Simulation summary

Task: estimate the r²SCAN result for hexagonal In1 Pt2 Sc4 (space group #194).
Answer: imaginary part of the interband dielectric function at 3 eV 9.3 and imaginary part of the interband dielectric function at 5 eV 12

Q: What does r²SCAN give for tetragonal Cu1 Ga2 La1 Rh1 (space group #119)?
A: The imaginary part of the interband dielectric function at 3 eV is 9.6 and the imaginary part of the interband dielectric function at 5 eV is 7.7.